Computed values

## BaMnMoO$_{6}$ [P312]
r²SCAN+U results
formation energy from the elements: -2.31 eV/atom

## TiNi3Ge2 [P63/mmc], -2.4% uniaxial strain along [0001]
r2SCAN results
mean density of states in a window of roughly ±0.4 eV centred on E$_{F}$: 0.656 states/eV per atom
energy relative to the unstrained structure: 5.192 meV/atom
uniaxial stress (tension positive): -5.603 GPa

## LaAg(SO4)2 [P-3m1]
r²SCAN + spin-orbit coupling results
r2SCAN E$_{g}$ w/ SOC: 3.82 eV

## CsMgCo$_{2}$Br$_{8}$ [P$\bar{1}$]
HSE06 results
theoretical VBM–CBM gap: 0.23 eV